Cd₂SiTe₄ (I4̄2m, No. 121), temperature: 300, doping: 20 by a constant relaxation time in r²SCAN with spin-orbit coupling → Seebeck coefficient with 10²⁰ electrons per cm³ at 300 K from the bands alone -167 μV/K, Seebeck coefficient with 10²⁰ holes per cm³ at 300 K from the bands alone 174 μV/K